DFT-r2SCAN run on In3Np [Pm-3m] finished: unit-cell volume (Z = 1) = 99.76 Å³
DFT-r2SCAN run on Zr3Ca7Sb2O18 [P1] finished: volume of the unit cell (30 atoms) = 387.6 Å³
DFT-HSE06 run on PbLi2Se2 [P-3m1] finished: unit cell volume (Z = 1) = 113.7 Å³, volume per atom = 22.73 Å³
r2SCAN+rVV10 run on C14H18N2O4 [P-1] finished: unit-cell volume = 620.9 Å³, number of atoms in the cell = 76, volume per atom = 8.170 Å³
DFT-PBEsol run on NiV3 [Pm-3n] finished: unit-cell volume = 97.82 Å³, number of formula units Z = 2
LAK run on Au3LiNa2C6 [R32] finished: conventional cell volume (hexagonal axes, Z = 3) = 700.0 Å³
DFT-r2SCAN run on Nb2CN [P4/mmm] finished: cell volume V = 43.92 Å³, number of formula units Z = 1
r2SCAN+U+rVV10 run on C10H12Cl6FeO8Ru2 [P2_1/c] finished: volume of the conventional unit cell = 1064 Å³, number of atoms in the cell = 78
DFT-PBE run on TmNi10Si2 [P4/nmm] finished: conventional cell volume (Z = 2) = 308.1 Å³, volume per atom = 11.85 Å³
PET-OMat-S (machine-learned potential) run on PdGe4 [P3_121] finished: cell volume V = 285.2 Å³, number of atoms in the cell = 15
rev-vdW-DF2 run on TiCl4 [P21/c] finished: unit cell volume (Z = 4) = 587.4 Å³
DFT-r2SCAN run on PbAg2Cl4 [C2/m] finished: cell volume (Z = 2) = 386.4 Å³
DFT-HSE06 run on C11b Pd2Hf finished: cell volume (Z = 2) = 101.4 Å³, volume per atom = 16.91 Å³
DFT-r2SCAN run on Sc6GeC [P2/m] finished: unit cell volume (Z = 1) = 179.2 Å³
HISS run on W3Si2Ge4 [C2] finished: volume of the unit cell = 254.9 Å³, number of atoms in the cell = 18
r2SCAN+rVV10 run on CdK2Te2 [Ibam] finished: volume of the conventional unit cell = 748.2 Å³, number of atoms in the cell = 20, volume per atom = 37.41 Å³
DFT-HSE06 run on TiBi2AlO6 [R3] finished: cell volume V (hexagonal axes, 30 atoms) = 355.0 Å³
DFT-PBEsol run on VNi5 [Cmmm] finished: conventional cell volume (Z = 2) = 127.5 Å³
DFT (LDA) run on AlCuSeS [Cm] finished: unit cell volume = 464.3 Å³, number of formula units Z = 6, volume per atom = 19.35 Å³
DFT-r2SCAN run on calcium metasilicate (CaSiO3) [C2/c] finished: unit cell volume = 500.0 Å³, number of atoms in the cell = 40
r2SCAN+rVV10 run on Ge3TaSb23Se43 [R3] finished: cell volume V (hexagonal axes) = 7054 Å³, number of formula units Z = 3
DFT-r2SCAN run on AlFeGe2 [R-3m] finished: cell volume (hexagonal axes, 48 atoms) = 861.6 Å³, volume per atom = 17.95 Å³
optB88-vdW run on Ca3STe2 [P-3m1] finished: cell volume (6 atoms) = 174.9 Å³
DFT-r2SCAN run on Nb3Se5 [P1] finished: volume of the conventional unit cell = 671.7 Å³, number of atoms in the cell = 32